Calculated properties

formula, space group, case, method, result
Eu2PtN2, I4/mmm, -, DFT (r2SCAN), shortest Pt–N distance 2.02 Å; shortest Eu–N distance 2.37 Å
Fe2MoO6, C2, -, r2SCAN+U, modulus of rigidity 14 GPa; elastic modulus 37 GPa
ordered SnSe0.25S0.75, Pm, Sn-119 Mossbauer data, r2SCAN+rVV10, mean isomer shift δ with respect to CaSnO3 or SnO2 3.28 mm/s
Ag2CdS3SeSn, Cm, -, r2SCAN+rVV10 shifted to the HSE06 gap, refractive index for 589 nm light polarised parallel to the b-axis 2.63; principal refractive index at 589 nm (8° from a) 2.69; refractive index at 589 nm nearly normal to the ab plane 2.92